Q: What does r2SCAN meta-GGA give for rhombohedral Sc₂MnZrO₆ in R3?
A: The volume of the conventional unit cell (hexagonal axes, Z = 3) is 360.7 Å³ and the volume per atom is 12.02 Å³.

Q: What does CHGNet 0.3.0 (machine-learned potential) give for orthorhombic BaSrZnO₃ in Imm2?
A: The unit cell volume (12 atoms) is 202.0 Å³.

Q: What does r2SCAN+U give for rhombohedral CaNi(CO₃)₂ in R-3?
A: The unit-cell volume (hexagonal axes) is 315.6 Å³ and the number of formula units Z is 3.

Q: What does DFT-LDA give for cubic Ru₂AlSi in Fm-3m?
A: The volume of the conventional unit cell is 199.0 Å³ and the number of atoms in the cell is 16.

Task: estimate the SevenNet-0 (machine-learned potential) result for monoclinic Lu₂TaNbO₈ in P2 (remark: doubtful: it relaxed to a cell whose proportions differ from the given one's by over 8%).
Answer: cell volume V 151.6 Å³ and number of formula units Z 1

Q: What does PET-OMat-S (machine-learned potential) give for monoclinic Fe₂Mn₃Ni in C2/m (remark: not the ground state)?
A: The unit cell volume is 128.3 Å³, the number of atoms in the cell is 12 and the volume per atom is 10.69 Å³.

Task: estimate the r2SCAN meta-GGA result for cubic GaSb in Pm-3m.
Answer: volume of the unit cell (Z = 1) 45.70 Å³ and volume per atom 22.85 Å³

Q: What does HSE06 hybrid DFT give for monoclinic Rb₄HClBr₂ in P2/m?
A: The volume of the conventional unit cell is 302.1 Å³, the number of atoms in the cell is 8 and the volume per atom is 37.76 Å³.

Task: estimate the CHGNet 0.3.0 (machine-learned potential) result for carobbiite (KF).
Answer: cell volume V (Z = 4) 164.0 Å³

Q: What does r2SCAN meta-GGA give for tetragonal ThPSe in P4/nmm?
A: The volume of the conventional unit cell (6 atoms) is 140.8 Å³.

Q: What does r2SCAN+rVV10 give for hexagonal ordered Ni₂Ge₀.₅Si₀.₅ in P-6m2?
A: The volume of the unit cell (6 atoms) is 65.91 Å³.

Task: estimate the DFT (PBEsol) result for Sr4Mg4GaSn3 in Pm.
Answer: unit-cell volume (Z = 1) 338.2 Å³ and volume per atom 28.19 Å³

Task: estimate the r2SCAN meta-GGA result for orthorhombic KMgVO₄ in Cmcm.
Answer: cell volume V 372.1 Å³ and number of formula units Z 4

Task: estimate the DFT (PBEsol) result for Al2SiO4(OH)2 in Pnma.
Answer: unit-cell volume (44 atoms) 358.2 Å³

Task: estimate the SevenNet-l3i5 (machine-learned potential) result for monoclinic Sr₂Al₂Sn₃ in C2/m.
Answer: cell volume V (14 atoms) 393.8 Å³

Task: estimate the DFT (PBEsol) result for 2H-ZnSe.
Answer: conventional cell volume (4 atoms) 89.47 Å³